DFT results

Task: estimate the MACE-MPA-0 (machine-learned potential) result for Ni4W (I4/m, No. 87).
Answer: unit cell volume (10 atoms) 117.7 Å³

Q: What does AM05+U give for InNY3 (Pm-3m, No. 221)?
A: The unit cell volume (5 atoms) is 108.1 Å³.

Q: What does HSE06 hybrid DFT give for Ni4Pt (I4/m, No. 87) (remark: doubtful: it relaxed to a cell whose proportions differ from the given one's by over 8%)?
A: The cell volume V (10 atoms) is 123.6 Å³.

Q: What does r2SCAN+rVV10 give for Cu2Ti8Se16I (R3m)?
A: The unit cell volume (hexagonal axes) is 2048 Å³ and the number of formula units Z is 3.

Q: What does PET-MAD-S 1.6 (machine-learned potential) give for SnSiO4 (Pnc2)?
A: The cell volume V (12 atoms) is 117.1 Å³.

Q: What does MACE-MPA-0 (machine-learned potential) give for Ge2LaNi4 (I4/mcm, No. 140)?
A: The unit cell volume is 422.2 Å³ and the number of formula units Z is 4.

Task: estimate the MACE-MPA-0 (machine-learned potential) result for Ag3Cl5Cu2 (C2/m, No. 12).
Answer: cell volume V 490.1 Å³, number of atoms in the cell 20 and volume per atom 24.51 Å³

Q: What does r2SCAN meta-GGA give for TaGa (P213)?
A: The conventional cell volume is 134.4 Å³ and the number of formula units Z is 4.

Q: What does vdW-DF give for KRbZnSnTe4 (I222)?
A: The unit cell volume is 608.3 Å³, the number of formula units Z is 2 and the volume per atom is 38.02 Å³.

Q: What does r2SCAN+rVV10 give for HgRb2SiTe4 (I-42m, No. 121)?
A: The volume of the unit cell (16 atoms) is 553.4 Å³ and the volume per atom is 34.59 Å³.

Task: estimate the r2SCAN meta-GGA result for rock-salt sodium fluoride.
Answer: volume of the conventional unit cell (Z = 4) 96.98 Å³ and volume per atom 12.12 Å³

Q: What does DFT-LDA give for Cd2SSe (P4/mmm)?
A: The unit cell volume (4 atoms) is 82.85 Å³.

Task: estimate the r2SCAN meta-GGA result for B8MnTi3 (P6/mmm, No. 191).
Answer: cell volume V 100.1 Å³, number of formula units Z 1 and volume per atom 8.340 Å³

Q: What does DFT (PBE) give for MoO12W3 (Cmmm, No. 65)?
A: The unit cell volume is 448.2 Å³ and the number of formula units Z is 2.

Task: estimate the DFT (PBEsol) result for MgV2O6 (C2/m).
Answer: cell volume (Z = 2) 237.2 Å³ and volume per atom 13.18 Å³

Q: What does r2SCAN+rVV10 give for HgNiF6 (R-3)?
A: The unit cell volume (hexagonal axes) is 291.6 Å³, the number of formula units Z is 3 and the volume per atom is 12.15 Å³.

Task: estimate the MACE-MPA-0 (machine-learned potential) result for ytterbium arsenate (YbAsO4) (I4_1/amd, No. 141).
Answer: conventional cell volume (24 atoms) 341.0 Å³

Q: What does r2SCAN meta-GGA give for MgSe6Sr5 (C2/m, No. 12)?
A: The volume of the unit cell is 700.0 Å³ and the number of formula units Z is 2.

Q: What does SevenNet-0 (machine-learned potential) give for Al3GaH12 (R-3m, No. 166)?
A: The cell volume V (hexagonal axes, 48 atoms) is 566.2 Å³.

Q: What does r2SCAN+U give for F6MoNa2 (P4_2/mnm, No. 136)?
A: The unit cell volume is 253.4 Å³ and the number of formula units Z is 2.

Q: What does r2SCAN meta-GGA give for In2Au2Sn (P3m1)?
A: The unit-cell volume is 122.2 Å³ and the number of formula units Z is 1.

Q: What does HSE06 hybrid DFT give for AlSeZr3 (Cmcm, No. 63)?
A: The unit cell volume (20 atoms) is 425.3 Å³ and the volume per atom is 21.26 Å³.

Q: What does r2SCAN+U give for Ag2AlCrO4 (R-3m, No. 166)?
A: The volume of the unit cell (hexagonal axes) is 275.3 Å³, the number of formula units Z is 3 and the volume per atom is 11.47 Å³.

Q: What does CHGNet 0.3.0 (machine-learned potential) give for beta-strontium disilicide?
A: The volume of the unit cell is 279.1 Å³, the number of atoms in the cell is 12 and the volume per atom is 23.26 Å³.

Q: What does PET-OMat-S (machine-learned potential) give for RhSc4Zr (P4/mmm, No. 123)?
A: The unit cell volume (Z = 1) is 131.9 Å³.

Q: What does PET-OMAD-S (machine-learned potential) give for Al5GaIn2N8 (Cm, No. 8)?
A: The unit cell volume is 375.3 Å³ and the number of formula units Z is 2.

Q: What does r2SCAN+rVV10 give for Be2F6LiNa (C2/c, No. 15)?
A: The volume of the conventional unit cell is 383.6 Å³ and the number of atoms in the cell is 40.

Q: What does DFT (PBEsol) give for molybdenum phosphide (MoP) (P-6m2, No. 187)?
A: The unit-cell volume (Z = 1) is 28.30 Å³ and the volume per atom is 14.15 Å³.

Q: What does r2SCAN meta-GGA give for Pd5V2 (C2/c, No. 15)?
A: The cell volume V is 408.9 Å³, the number of formula units Z is 4 and the volume per atom is 14.60 Å³.

Task: estimate the DFT (PBEsol) result for IrSiTi (Pnma, No. 62).
Answer: cell volume (Z = 4) 171.6 Å³

Q: What does DFT (PBE) give for sulfur (S) (P3_121, No. 152) (remark: doubtful)?
A: The conventional cell volume (3 atoms) is 103.3 Å³ and the volume per atom is 34.43 Å³.

Task: estimate the r2SCAN meta-GGA result for Ca3Hg3Sb4 (I-43d).
Answer: conventional cell volume 1102 Å³, number of formula units Z 4 and volume per atom 27.54 Å³